a learned potential, Reuss's bound at 300 K, on a structure that the potential relaxed and DFT didn't predicts that TiNb2C2 (R-3m) has a Reuss bulk modulus at 300 K by a learned potential of 232.8 GPa.
a learned potential, Reuss's bound at 300 K, on a structure that the potential relaxed and DFT didn't gives Ag2ZrTeO6 (R-3) a Reuss bulk modulus at 300 K by a learned potential of 178.4 GPa.
a learned potential, Reuss's bound at 300 K, on a structure that the potential relaxed and DFT didn't predicts that cubic Ca4Al6O12Te (I-43m, cubic) has a Reuss bulk modulus at 300 K by a learned potential of 94.5 GPa.